SrScAg$_2$Ga$_2$ (P$\bar{3}$m1, trigonal) by DFT (PBEsol) → N(E) within ~0.2 eV of E$_F$ 0.501 states/eV per atom, shear modulus (VRH average) 35.84 GPa, isotropic Young's modulus in the Voigt–Reuss–Hill (VRH) scheme 90.46 GPa, elastic tensor component C$_{11}$ 152.5 GPa, elastic tensor component C$_{12}$ 56.07 GPa, elastic tensor component C$_{13}$ 23.70 GPa
cubic Si (100)/tetragonal Si$_3$Ge (110) [diamond structure (100)], fit 2 by r²SCAN+rVV10 with HSE06 band edges (remark: not checked against measurements) → barrier height for holes going from the film to the substrate -0.28 eV, barrier height for electrons going from the substrate to the film 0.01 eV; vs measured: the interface of Si with Si0.75Ge0.25: valence band offset = 180 meV (Si0.75Ge0.25's edge is the higher, film, strained, on unstrained Si (y = 0), error 60 meV, in situ x-ray photoemission), conduction band offset = 0 eV (in size, film, strained, on unstrained Si (y = 0), error 60 meV, in situ x-ray photoemission)
3R-CaGe$_2$ (R$\bar{3}$m, rhombohedral) by r²SCAN+SOC (remark: The undoped crystal's own electrons and holes change the coefficient by 10 μV/K or more up to 10²⁰ per cm³ at 300 K, up to 10²⁰ at 600 K and up to 10²⁰ at 900 K, and the second set's often at heavier doping and lower temperature too. Those values, of which some even have their sign reversed, hang on the overlap, and on giving electrons and holes the same relaxation time. r2SCAN can close a real gap) → intrinsic S at 300 K -25 μV K⁻¹, intrinsic S at 600 K -41 μV K⁻¹, intrinsic S at 900 K -51 μV K⁻¹
Bi$_6$MnTe$_{10}$ (R$\bar{3}$m, rhombohedral) by r²SCAN+rVV10 → volume 34 Å³ per atom
barium tetragermanate-type BaSi$_4$O$_9$ (P321, trigonal), O vacancy, at (x, y, z) = (0.11, 0.79, 0.33), Wyckoff 6g by DD-RSH-CAM → transition level (0/2+) above E$_v$ 5.32 eV, transition level (0/2+) below E$_c$ 3.39 eV, acceptor level (−/0) above E$_v$ 7.67 eV, acceptor level (−/0) below E$_c$ 1.04 eV, double acceptor level (2−/−) above E$_v$ 7.93 eV, double acceptor level (2−/−) below E$_c$ 0.78 eV
TaNbO$_2$N$_2$ (P2$_1$, monoclinic) by DFT (r2SCAN) → volume 11 Å³ per atom
Ni$_2$SnSb (Pmmn, orthorhombic) by hybrid DFT (HSE06) (remark: doubtful: it includes the strain energy of another functional's geometry) → ΔH$_f$ -0.3 eV/atom
LiYVO$_4$ (Cmcm, orthorhombic) by DFT (r2SCAN) → maximum local magnetic moment 0.70 Bohr magnetons, saturation magnetic polarisation J$_s$ 0.00 T, energy gain of the FM state over the most stable alternative spin configuration -2 meV per magnetic atom
Nb$_2$Co$_3$Ge (P6$_3$/mmc, hexagonal), (11$\bar{2}$3) surface by DFT (r2SCAN) → γ$_{surf}$ 2.5 J m-2
Cu3Al4 (R-3m), (11-20) surface, 4.2 Å film by PET-OMat-S (machine-learned potential) → γ$_{surf}$ 1.2 J m-2
Cu$_2$MgMnS$_4$ (I$\bar{4}$2m, tetragonal), 300 K by DFT (r2SCAN) → wavenumber below which modes carry 50% of the heat in a polycrystal with 100 nm grains 54 1/cm, wavenumber below which modes carry 90% of the heat in a polycrystal with 100 nm grains 116 1/cm
RbTlGeOS$_2$ (C2/m, monoclinic) by r²SCAN+rVV10 → CBM effective mass 1.00 m_e
CdPbSn$_2$S$_3$Se (Pm, monoclinic) by PET-OMAD-S (machine-learned potential) → lowest zone-center optical phonon frequency (negative if imaginary) 26.84 1/cm
Ti$_3$VMo$_4$ (Immm, orthorhombic) by DFT (r2SCAN) → titanium 3d occupation number per atom 2.9, normalized first moment of the occupied Ti 3d projected density of states about E$_F$ -1.51 eV, vanadium 3d occupation number per atom 3.9, normalized first moment of the occupied V 3d projected density of states about E$_F$ -1.53 eV, molybdenum 4d occupation number per atom 5.4, normalized first moment of the occupied Mo 4d projected density of states about E$_F$ -2.08 eV
CuSc5S8 (F-43m) by DFT (r2SCAN) → powder SHG coefficient 36.3 pm/V, maximum second-order NLO coefficient d for co-polarized fundamental and SH waves 49.6 pm/V, index of refraction 2.704, nonlinear optical Miller delta δ$_M$ 0.144 pm/V
K$_6$Br$_3$Cl$_2$F (C2/m, monoclinic) by r²SCAN+rVV10 → m*$_{DOS}$ (electrons) 0.43 m_e, effective conduction band density of states (300 K) 7.1e+18 per cm³, E$_{CB2}$ − E$_{CB1}$ 1.97 eV, valence-band hole effective mass 3.9 m_e, m$_{dh}$* 6.5 m_e, effective density of states in the valence band at 300 K 4.1e+20 per cm³
NbPd$_3$ (P6$_3$/mmc, hexagonal) by DFT (PBEsol) → average energy of a set of vacancies 1.85 eV
CH2ClI (Pna21), at 4 GPa by PET-MAD-S 1.6+D3(BJ) (machine-learned potential) → lowest zone-center optical phonon frequency (negative if imaginary) 15.22 1/cm
LaRuGeN (P4/nmm) by DFT (r2SCAN) → Ge–N nearest-neighbor distance 1.91 angstrom, La–N nearest-neighbor distance 2.35 angstrom, Ru–Ge nearest-neighbor distance 2.41 angstrom
Cu$_4$Pt$_5$IrTe$_{11}$I$_4$ (C2/m, monoclinic) by r²SCAN+rVV10 → ΔH$_f$ -0.3 eV/atom
Hf4MnRu3 (P4/mmm) by DFT (r2SCAN) → theoretical electronic band gap 0.0 eV
Cu$_2$RuO$_5$ (P$\bar{1}$, triclinic) by DFT (r2SCAN) → ΔH$_f$ -0.8 eV/atom
Ba$_3$Pd$_2$Bi$_7$ (Cmmm, orthorhombic) by r²SCAN+rVV10 → shear modulus of elasticity 15.0 GPa, E 40.9 GPa, Poisson's coefficient ν 0.36, D$_{calc}$ 9.15 g/cc, bulk modulus of elasticity 49.7 GPa, universal elastic anisotropy index 0.20
CsIO3 (Pmn21) by DFT (r2SCAN) → peak electromechanical coupling k² of the shear thickness mode 25.0 %, largest effective transverse piezoelectric coefficient of a clamped film 0.33 C m⁻², highest piezoelectric harvester figure of merit 1.5 GPa
Ag2SiSe3 (P21/c), Al on Si's site, in the growth that favours it most by r²SCAN with HSE06 band edges → midgap formation energy 0.13 eV
BOS (P1) by r²SCAN+SOC (remark: The undoped crystal's own electrons and holes change the coefficient by 10 μV/K or more up to 10¹⁸ per cm³ at 900 K, and the second set's often at heavier doping and lower temperature too. Those values hang on the gap, and on giving electrons and holes the same relaxation time. r2SCAN usually makes a gap too narrow. HSE06 gives these bands a gap of 2.17 eV) → undoped electrical conductivity over relaxation time along the best-conducting direction at 900 K 0.012 ×10¹⁸ per Ω m s, second-largest eigenvalue of the σ/τ tensor at zero doping and 900 K 0.0016 ×10¹⁸ per Ω m s, relaxation-time-normalized conductivity at 900 K (undoped, third-highest principal value) 0.00057 ×10¹⁸ per Ω m s
KRaVS$_4$ (P2$_1$/m, monoclinic) by r²SCAN+rVV10 shifted to the HSE06 gap → refractive index n (λ → ∞) 2.28, electronic part of the relative permittivity (ε$_{el}$) 5.21, RI at 589 nm 2.50, long-wavelength Δn 0.104, Δn at 589 nm 0.172, E$_{onset}$ (direct absorption, α = 1/μm) 2.72 eV
ScO$_2$ (C2/m, monoclinic), O-site Cl, crystallographic site 4i, (x, y, z) = (0.4, 0, 0.55) by r²SCAN with HSE06 band edges → number of singly occupied orbitals in the +1 charge state 0.00, number of singly occupied orbitals in the 0 charge state 1, number of singly occupied orbitals in the -1 charge state 0.00
Ir(NO$_2$)$_3$ (R3, rhombohedral) by DFT (r2SCAN) → magnetic moment per atom 0.0 Bohr magnetons per atom
Fe (110)/CaCO$_3$ (10$\bar{1}$4) by r²SCAN+rVV10 (remark: this method failed a lab check: a work of adhesion's change between two substrates) → separation work 0.81 J m-2, W$_{ad}$ (capped at 2γ_metal) 0.81 J m-2, contact angle (CA) 136 degrees
Sr2Eu2SnF10 (I4/mmm) by hybrid DFT (HSE06) → theoretical smallest direct band-gap energy E$_g$,dir 1.51 eV
Hf$_7$TiO$_{16}$ (P$\bar{1}$, triclinic) by DFT (r2SCAN) → electronic part of the relative permittivity (ε$_{el}$) 4.79, ε$_{ion}$ 15.6, index of refraction 2.19, birefringence 0.090, reflectance R (hν < E$_g$) 0.139, electronic contribution to the polarizability 36.2 Å³ per formula unit